compound & space group & system & functional & remark & result \\
\hline
GeTe2 & I-4 & Ga substituting for Ge, 1 in 10 & DFT-LDA & doubtful: it includes the strain energy of another functional's geometry & ΔE_sub -0.81 eV \\
CuFeLaSi2 & No. 119 & - & r²SCAN & - & electric field gradient Vzz at La -1.35 ×10²¹ V/m²; (Vxx − Vyy)/Vzz at the La site 0.37; magnitude of e²qQ/h at the La site 6.75 MHz; highest zero-field quadrupole resonance frequency of the La nuclei 1.43 MHz; electric field gradient Vzz at Fe 1.24 ×10²¹ V/m²; (Vxx − Vyy)/Vzz at the Fe site 0.83 \\
BeEuKF6 & No. 11 & - & r2SCAN shifted to the HSE06 gap & - & refractive index in the long-wavelength limit 1.42; high-frequency dielectric constant 2.01; refractive index at 589 nm 1.42; long-wavelength refractive-index anisotropy 0.015; optical birefringence at 589 nm 0.015; Abbe number 130 \\
TbAuSn & P63mc & - & r2SCAN with spin–orbit coupling & The undoped crystal's own electrons and holes change the coefficient by 10 μV/K or more up to 10²⁰ per cm³ at 300 K, up to 10²⁰ at 600 K and up to 10²⁰ at 900 K, and the second set's often at heavier doping and lower temperature too. Those values, of which some even have their sign reversed, hang on the overlap, and on giving electrons and holes the same relaxation time. r2SCAN can close a real gap. In the DFT code and without spin-orbit coupling, HSE06 gives these bands no gap & relaxation-time-normalized electrical conductivity of the undoped crystal parallel to the a axis at 300 K 62 ×10¹⁸ per Ω m s; relaxation-time-normalized electrical conductivity of the undoped crystal parallel to the a axis at 600 K 64 ×10¹⁸ per Ω m s; relaxation-time-normalized electrical conductivity of the undoped crystal parallel to the a axis at 900 K 68 ×10¹⁸ per Ω m s; relaxation-time-normalized electrical conductivity of the undoped crystal parallel to the c axis at 300 K 21 ×10¹⁸ per Ω m s; relaxation-time-normalized electrical conductivity of the undoped crystal parallel to the c axis at 600 K 23 ×10¹⁸ per Ω m s; relaxation-time-normalized electrical conductivity of the undoped crystal parallel to the c axis at 900 K 26 ×10¹⁸ per Ω m s \\
AuZr3O & No. 63 & - & r²SCAN & - & interband ε2 at 3 eV 11; interband ε2 at 5 eV 7.3 \\
Au2Ag3Ca3 & No. 189 & - & r²SCAN & - & density of states at the Fermi level 0.32 per eV per atom \\
Tl3ICl2 & Immm & - & r2SCAN+rVV10 & - & convex hull distance ΔE_hull 52 meV atom⁻¹; E_coh per atom 2.86 eV/atom; D_calc 6.33 g/cm3; SOC-corrected formation energy -0.913 eV/atom \\
CH5FO4PSc & P212121 & - & r2SCAN and r2SCAN+rVV10 & - & highest polar longitudinal optical phonon frequency 3665 cm-1 \\
Ag2PtBa3 & No. 10 & - & r²SCAN & - & orbital-resolved DOS at EF for Ba 5d (eV⁻¹ per Ba atom) 0.79; orbital-resolved DOS at EF for Pt 5d (eV⁻¹ per Pt atom) 0.072; orbital-resolved DOS at EF for Ag 4d (eV⁻¹ per Ag atom) 0.023 \\
thallium monofluoride & - & atomically thin sheet & r²SCAN & - & valence band maximum below the vacuum level 6.10 eV \\
V2PaSi2C & No. 123 & (101) slab & r²SCAN & - & surface energy per unit area 2.23 J/m² \\
CuZnP2O7 & P-1 & - & r²SCAN & - & average electron effective mass 18.00 mₑ \\